DFT results

C13H8Br3CuN2O (Pc); r2SCAN+rVV10; nearest neighbours (N–Cu): 1.92 Å; nearest neighbours (Cu–Br): 2.38 Å
Ti2S3 (dititanium trisulfide) (P21/m); hybrid DFT (HSE06); computed band gap: 0.0 eV
BaNbO3(111)/Tl2BeF4(100) contact; r2SCAN+rVV10 with HSE06 band edges (remark: this method failed a lab check: a barrier's change between two metals on one substrate); electron barrier: 1.39 eV; hole barrier: 3.68 eV
HgPu(SO4)2 (C2/m); r2SCAN+rVV10; mean Bader basin volume (Hg): 32.4 Å³; mean Bader basin volume (Pu): 16.9 Å³; mean Bader basin volume (S): 3.6 Å³; mean Bader basin volume (O): 16.8 Å³
BeTe(110) on top of CdSiAs2(110), fit 3; hybrid DFT (HSE06) (remark: this method missed its lab check); valence offset (film less substrate): -0.07 eV; conduction offset (film less substrate): 0.85 eV
Cs2Ni3VF12 (R-3m); r2SCAN+U; electrons per atom (filled shells, F 2p): 5.7; band centre from the valence band top (filled shells, F 2p): -3.84 eV
C16H10Cl2N2O4 (P21/c); r2SCAN+rVV10; volume: 10 Å³ per atom
CaBr2(100)/SrGeO3(10-1) interface; r2SCAN+rVV10; work of separation: 0.716 J/m²; shortest distance across: 2.28 Å; interface dipole: 0.964 eV
Pt2AuZn6 (C2/m); DFT (r2SCAN); width of hyperbolic range: 0.00 eV; mean interband ε2 from 800 to 2500 nm: 43
Ba7Zr(BO3)6 (R-3), O vacancy, site 18f at 0.04 0.87 0.17; hybrid DFT (HSE06); transition level above valence band (-1/-2): 5.68 eV
Ba2In3Ge (Cm); DFT (r2SCAN); nearest neighbours (In–Ge): 2.87 Å; nearest neighbours (In–In): 2.90 Å; nearest neighbours (Ba–In): 3.48 Å; nearest neighbours (Ba–Ge): 3.49 Å
La2RhGa (P21/m); DFT (r2SCAN); permittivity at 633 nm (ε1): -3.4; permittivity at 633 nm (ε2): 14
InTeS2(10-10) slab (R-3m), 4.4 Å film; DFT (PBEsol); mean distance to the nearest neighbour: 2.475 Å; distance between the film's outermost nuclei: 4.201 Å; shortest distance between two atoms: 2.386 Å
CaAcAl3O7 (P21); DFT (r2SCAN); energy above hull: 3 meV/atom; cohesive energy: 6.46 eV/atom; density: 4.72 g/cm³; formation energy with spin-orbit coupling: -3.435 eV/atom
NiC (nickel monocarbide) (Cmcm); DFT (PBEsol); density of states within about 0.4 eV of the Fermi level: 0.549 states/eV per atom
Sr5Nb4O15 (P-3c1); DFT (r2SCAN); bulk modulus: 132 GPa